Simulation summary

HSE06 + SOC gives B2 ScIr (space group Pm-3m) an intrinsic Seebeck coefficient at 300 K with DOS scattering of 26 uV/K, an intrinsic Seebeck coefficient at 600 K with DOS scattering of 61 uV/K and an intrinsic Seebeck coefficient at 900 K with DOS scattering of 76 uV/K. PBEsol predicts that Ta2W2MoN5 (space group P3m1) (remark: without LO-TO splitting) has an ω_max(Γ) of 572 cm^-1. r2SCAN predicts that orthorhombic Zr3NbN3 (space group Cmcm, orthorhombic) has a ρλ along the worst axis of 14.9 ×10⁻¹⁶ Ω m². DD-RSH-CAM predicts that Cl substituting for O in orthorhombic BaTiO3 (space group C2221, orthorhombic) (Wyckoff position 4b at (0, 0.52, 0.25)) (remark: further charges may be stable) has a donor level (+/0) above Ev of 3.91 eV. HSE06 predicts that cubic ZnFeIr2 (space group Fm-3m, cubic) has a D(E) averaged from about 0.2 eV below to about 0.2 eV above EF of 0.210 states/eV per atom, a spin polarisation near the Fermi level of 30.84 % and a highest spin magnetic moment among all atomic sites of 3.535 μB. r2SCAN gives orthorhombic Sr3Pd2Au2Sn4 (space group Immm, orthorhombic) a width of the photon-energy range with hyperbolic dispersion of 0.00 eV and an average imaginary part of the interband relative permittivity (800–2500 nm) of 27. r2SCAN+rVV10 with HSE06 band edges gives the Cu3Sn(100) [Pmmn]/ZrO2(100) [P42/nmc] interface (remark: this method failed a lab check: a barrier's change between two metals on one substrate) an n-SBH of 2.20 eV and a p-SBH of 3.49 eV. phonons alone in r2SCAN, at 300 K gives orthorhombic LuNi2Cu2Al (space group Cmmm, orthorhombic) an electron mean free path λ at 300 K (r2SCAN) of 11.0 nm. r2SCAN predicts that orthorhombic YPdGa4 (space group Cmcm, orthorhombic) has a Ga 4p orbital occupancy per atom of 2.1 and a mean energy of the filled gallium 4p states measured from the Fermi level of -3.65 eV. r2SCAN predicts that orthorhombic Ti5Mo3 (space group Pmm2, orthorhombic) has an imaginary dielectric function ε2 (interband only) at 3 eV of 17 and an imaginary dielectric function ε2 (interband only) at 5 eV of 12. r2SCAN+rVV10 predicts that ZrN(100) [Fm-3m]/Fe2B(001) [I4/mcm] has an ideal work of separation of 2.98 J m⁻², a shortest film–substrate distance of 1.54 Å and a contact potential difference V_CPD of -3.34 eV. r2SCAN gives PrAlO3 (space group R-3c) a wavenumber ν̃ of the most intense IR line of 433 cm^-1, an integrated IR intensity (strongest peak) of 1822 km/mol, an IR intensity summed over all modes of 4517 km/mol and a highest polar LO phonon frequency of 741 cm^-1. r2SCAN predicts that orthorhombic Ca4NSbTe (space group Cmcm, orthorhombic) has a minimum optical phonon frequency ω_min at the Γ point (imaginary modes negative) of 78.56 cm^-1, a mean clamped-ion dielectric constant of 7.221 and a n_avg (long-wavelength limit, mean over directions) of 2.687. r2SCAN gives orthorhombic BaMgO2 (space group Cmcm, orthorhombic) a band gap pressure coefficient of 7.2 meV/GPa, a calculated slope of Eg versus the natural logarithm of volume of -0.68 eV, a calculated slope of the minimum direct gap vs. ln(V/V0) of 0.29 eV and a B of 94.1 GPa. r2SCAN gives the B2 NiAl (111) surface (outermost layer half a plane of Ni, subsurface Al) a mean in-plane tensile surface stress of 2.7 N/m. r2SCAN + SOC predicts that electrons in the conduction band of monoclinic C4H12N12Na2O6 (space group C2/m, monoclinic) (remark: The electrons are so heavy that they may hop rather than move in bands, which the calculation assumes) has a S at carrier concentration 1e+18 cm⁻³ and T = 300 K of -757 uV/K, a S at carrier concentration 1e+19 cm⁻³ and T = 300 K of -558 uV/K, a S at carrier concentration 1e+20 cm⁻³ and T = 300 K of -359 uV/K and a S at carrier concentration 1e+21 cm⁻³ and T = 300 K of -147 uV/K. Measurements on ZrO2 (phase not stated) find a longitudinal speed of sound of 7.02 km/s (ceramic, sample density 5.70 g/cm3) and a transverse speed of sound of 3660 m/s (ceramic, sample density 5.70 g/cm3). r2SCAN predicts that orthorhombic ZrO2 (space group Pnma, orthorhombic) has a K/G of 2.13, a longitudinal elastic wave velocity (vl) of 6.70 km/s, a transverse sound velocity of 3.60 km/s, an average elastic wave velocity vm of 4.02 km/s, a characteristic Debye temperature Θ of 525 K and a theoretical minimum κL of 1.5 W m⁻¹ K⁻¹. r2SCAN with HSE06 band edges gives Li substituting for Sr in δ-SrSiO3 (Wyckoff site 2i, x = 0.41, y = 0.77, z = 0.35) (remark: further charges may be stable) an E_ZPL (electron capture, initial charge 0) of 4.58 eV, a reorganisation energy λ for electron capture by a centre of charge 0 of 1.30 eV, a mean phonon energy ħω for electron capture at q = 0 of 71 meV, a Huang–Rhys factor S (lower bound, electron capture, q = 0) of 18.4, a classical energy barrier to non-radiative electron capture by the defect in charge state 0 of 2.06 eV and a luminescence peak if a centre of charge 0 captures an electron radiatively of 3.28 eV. r2SCAN+rVV10 gives orthorhombic Ba2LaAlTe5 (space group Cmc21, orthorhombic) a cell volume per atom of 36.8 Å3/atom. r2SCAN+rVV10 predicts that SrLaY2Se4 (space group P2/m) has a La 5d orbital occupancy per atom of 2.3, a La 4f orbital occupancy per atom of 0.2, a mean energy of the filled lanthanum 4f states measured from the Fermi level of -2.34 eV, an Y 4d orbital occupancy per atom of 2.1, a Se 4p orbital occupancy per atom of 4.7 and a mean energy of the filled selenium 4p states measured from the Fermi level of -4.82 eV. r2SCAN gives tetragonal Mg8ZnIn5 (space group I-4, tetragonal) a volume-specific absorption cross-section σ_abs/V of a small sphere in H₂O (400–700 nm) of 6.5 μm²/μm³ and a volume-specific absorption cross-section σ_abs/V of a small sphere in H₂O (700–1350 nm) of 1.6 μm²/μm³. r2SCAN predicts that AgAu4Zn2Si (space group R-3m) has an unscreened plasma energy of the conduction electrons of 7.23 eV, a minimum Drude plasma frequency over polarization directions of 6.78 eV, a lowest bulk plasmon energy of 11.81 eV, a plasmonic FOM (−Re ε/Im ε) at 633 nm of 1.3, a solar absorptivity of the opaque material of 20 % and a luminous transmittance T_lum for a 10 nm thin film of 25 %. r2SCAN predicts that rhombohedral YHf2 (space group R-3m, rhombohedral) has a product of resistivity and electron mean free path along the c direction of 19.29 10⁻¹⁶ Ω m². r2SCAN+rVV10 predicts that Zr2AsS2 (space group R-3m) has a ⟨q_Bader⟩(Zr) of 1.94 e, a ⟨q_Bader⟩(As) of -1.66 e and a ⟨q_Bader⟩(S) of -1.11 e. WC predicts that cubic HfRuRhGa (space group F-43m, cubic) has a calculated E_gap of 0.00 eV. r2SCAN with HSE06 band edges predicts that a S vacancy in orthorhombic Mg2GeS4 (space group Pnma, orthorhombic) (8d site (0.17, 0.52, 0.25)) (remark: further charges may be stable) has a double donor level (2+/+) above Ev of 1.08 eV, a double donor level (2+/+) below Ec of 2.42 eV, a donor level (+/0) above Ev of 1.21 eV and a donor level (+/0) below Ec of 2.29 eV. HSE06 gives triclinic Bi5Sb3O14 (space group P-1, triclinic) a calculated E_gap of 2.14 eV. r2SCAN predicts that the orthorhombic Ba2YInO5 (010) surface (space group Ima2, orthorhombic) has an E_vac − E_VBM of 5.27 eV. OFR2 predicts that TiNbCo4Al2 (space group P4/mmm) has a D(E) averaged from about 0.4 eV below to about 0.4 eV above EF of 0.384 states/eV per atom, a spin polarisation near the Fermi level of 88.85 % and a highest spin magnetic moment among all atomic sites of 0.860 μB. r2SCAN with hybrid band edges predicts that the a-Be0.6Nd0.4O1.2/InP insulator-semiconductor interface (remark: a learned potential made the glass; this method failed its lab check; 4f levels left out) has a ΔEc (Be0.6Nd0.4O1.2 relative to InP) of 2.689 eV and a ΔEv (barrier for holes) of 1.997 eV. r2SCAN with HSE06 band edges gives a Hg-on-Ag antisite in tetragonal AgCuHgGeS4 (space group I-4, tetragonal) (in the growth limit that most favours this defect) a formation energy (EF = Eg/2) of -0.03 eV. HSE06 + SOC gives the junction between In0.25Al0.4375Ga0.3125N and In0.1875Al0.1875Ga0.625N on GaN(0001) a calculated bandgap of In0.1875Al0.1875Ga0.625N of 2.895 eV.